hybrid DFT (HSE06) predicts that magnesium aluminum nitride (Mg₃Al₂N₄) (C2/c, no. 15) has a smallest vertical energy difference, up to 5 eV, between the electron band and the next band near the conduction band edge in HSE06 of 1.48 eV.

hybrid DFT (HSE06) predicts that strontium magnesium gallium nitride (SrMg₂Ga₂N₄) (Cm, no. 8) has a smallest vertical energy difference, up to 5 eV, between the electron band and the next band near the conduction band edge in HSE06 of 1.93 eV.